Computed values

| formula | space group | functional | ⟨V_Bader⟩(Na) [Å³] | ⟨V_Bader⟩(Ga) [Å³] | ⟨V_Bader⟩(Al) [Å³] | ⟨V_Bader⟩(Te) [Å³] |
|---|---|---|---|---|---|---|
| Na₂GaAlTe₄ | I-4 | r²SCAN+rVV10 | 11.4 | 17.6 | 8.2 | 53.6 |